* NbNi8V [Pmmm]: r²SCAN volume of the conventional unit cell (10 atoms) 113.8 Å³
* Al2B2MgO7 [R32]: GGA-PBEsol cell volume V (hexagonal axes) 426.9 Å³, number of formula units Z 3
* InRbSn2Te6 [P1]: r2SCAN+rVV10 volume of the unit cell 774.2 Å³, number of formula units Z 2
* Cs3LaHo2Se6 [C2/m]: r2SCAN+rVV10 unit cell volume 789.1 Å³, number of atoms in the cell 24, volume per atom 32.88 Å³
* Magnéli phase O29W10: r2SCAN+rVV10 unit-cell volume (Z = 2) 1071 Å³
* As3B2In2P [P-4m2]: r²SCAN unit cell volume (8 atoms) 158.0 Å³, volume per atom 19.75 Å³
* FeGeHf2 [P2_1/m]: r²SCAN conventional cell volume 140.0 Å³, number of formula units Z 2
* monoclinic C2Sr: GGA-PBEsol conventional cell volume 223.8 Å³, number of atoms in the cell 12
* MgSSe2Zn2 [Cmc2_1]: HISS unit cell volume (Z = 4) 545.0 Å³, volume per atom 22.71 Å³
* CuScO [P-3]: r²SCAN unit cell volume (72 atoms) 938.2 Å³
* CuAu-ordered GaInSb2: TPSS unit cell volume 130.5 Å³, number of atoms in the cell 4
* Hg2In2Sr [I4/mmm]: r²SCAN unit cell volume (10 atoms) 272.9 Å³, volume per atom 27.29 Å³
* Pd14InTe [P4/mmm]: r²SCAN unit cell volume 248.8 Å³, number of formula units Z 1
* Cs2KNaSe2 [P4mm]: DFT-LDA conventional cell volume 213.2 Å³, number of atoms in the cell 6, volume per atom 35.54 Å³
* C6NbTa2Ti3 [P-3m1]: r²SCAN unit cell volume 128.0 Å³, number of atoms in the cell 12
* Be2Ge [Fm-3m]: GGA-PBE conventional cell volume 156.5 Å³, number of atoms in the cell 12
* SiTa2 [I4/mcm]: vdW-DF-C09 unit cell volume 191.0 Å³, number of atoms in the cell 12
* rock-salt TiN [Fm-3m]: HSE unit cell volume 74.45 Å³, number of formula units Z 4
* Ta2W [Fmmm]: GGA-PBEsol unit-cell volume (Z = 4) 202.8 Å³
* Hf4Mn7RuTa4 [P-43m]: r²SCAN cell volume (Z = 1) 239.4 Å³
* TaBSe [R-3m]: vdW-DF-cx unit cell volume (hexagonal axes) 266.8 Å³, number of atoms in the cell 18, volume per atom 14.82 Å³
* CsHgNdTe3 [Cmcm]: r2SCAN+rVV10 volume of the unit cell (24 atoms) 910.3 Å³, volume per atom 37.93 Å³
* AlSc2Si2 [P4/mbm]: r²SCAN unit cell volume 173.7 Å³, number of atoms in the cell 10, volume per atom 17.37 Å³
* Ir3Ru [P4/mmm]: r2SCAN+SOC unit-cell volume (4 atoms) 56.17 Å³